Simulation summary

Crystal & Space group & Case & Method & Theoretical Kane parameter E_p for the transition across the lowest direct bandgap [eV] \\
\hline
SrZnO₂ & Pnma & gap: HSE06, wavelength: 589, thickness: 500 & DFT (r2SCAN) & 1.72 \\